Simulation summary

Compound & Space group & Theory & Result \\
\hline
Al$_2$LaSi$_2$ & P$\bar{3}$m1, No. 164 & r²SCAN & cell volume V 108.9 Å³; number of formula units Z 1 \\
MoVKO$_6$ & Cm, No. 8 & r2SCAN+rVV10 & cell volume V 257.4 Å³; number of formula units Z 2; volume per atom 14.30 Å³ \\